[r2SCAN] Cd5OS4 in I-4m2 (remark: signs depend on the cell's orientation): SHG coefficient d31 = -2.61 pm/V
[r2SCAN] La2TeO6 in P212121 (remark: signs depend on the cell's orientation): SHG coefficient d14 = -0.17 pm/V
[r2SCAN] CdZnTe2 in Cm (remark: signs depend on the cell's orientation): SHG coefficient d11 = 64.3 pm/V, SHG coefficient d32 = -53.5 pm/V, SHG coefficient d13 = -39.4 pm/V, SHG coefficient d33 = 32.7 pm/V, SHG coefficient d12 = -25.8 pm/V, SHG coefficient d31 = 25.8 pm/V
[r2SCAN] BiCuMo2O8 in P1 (remark: signs depend on the cell's orientation): SHG coefficient d11 = -45.8 pm/V, SHG coefficient d16 = 38.8 pm/V, SHG coefficient d31 = 15.2 pm/V, SHG coefficient d12 = 15.1 pm/V, SHG coefficient d22 = -11.2 pm/V, SHG coefficient d32 = -8.45 pm/V
[r2SCAN] Ag2InBS4 in I-4 (remark: signs depend on the cell's orientation): SHG coefficient d31 = -35.2 pm/V, SHG coefficient d14 = 15.6 pm/V
[r2SCAN] Lu(CH3ON)2(HCO2)3 in C2 (remark: signs depend on the cell's orientation): SHG coefficient d16 = 0.34 pm/V, SHG coefficient d23 = 0.15 pm/V, SHG coefficient d22 = -0.12 pm/V, SHG coefficient d14 = 0.00 pm/V
[r2SCAN] Ga2TeSe2 in Cc (remark: signs depend on the cell's orientation): SHG coefficient d33 = -48.7 pm/V, SHG coefficient d11 = -19.1 pm/V, SHG coefficient d31 = 19.0 pm/V, SHG coefficient d32 = 17.5 pm/V, SHG coefficient d13 = -7.17 pm/V, SHG coefficient d12 = -4.89 pm/V
[r2SCAN] YAlSe3 in Pm (remark: signs depend on the cell's orientation): SHG coefficient d33 = 6.87 pm/V, SHG coefficient d32 = 3.54 pm/V, SHG coefficient d31 = -3.17 pm/V, SHG coefficient d13 = -2.58 pm/V, SHG coefficient d11 = 0.79 pm/V, SHG coefficient d12 = 0.20 pm/V
[r2SCAN] CdSiAsP in Cc (remark: signs depend on the cell's orientation): SHG coefficient d31 = -96.4 pm/V, SHG coefficient d32 = 96.1 pm/V, SHG coefficient d13 = -7.30 pm/V, SHG coefficient d11 = 3.95 pm/V, SHG coefficient d12 = -1.68 pm/V, SHG coefficient d33 = 0.04 pm/V
[r2SCAN] terbium aluminum borate (TbAl3(BO3)4) in R32 (remark: signs depend on the cell's orientation): SHG coefficient d11 = 1.85 pm/V
[r2SCAN] Nb3O7F in Cm (remark: signs depend on the cell's orientation): SHG coefficient d33 = -12.5 pm/V, SHG coefficient d31 = -3.62 pm/V, SHG coefficient d32 = -0.81 pm/V, SHG coefficient d11 = -0.21 pm/V, SHG coefficient d13 = -0.12 pm/V, SHG coefficient d12 = -0.05 pm/V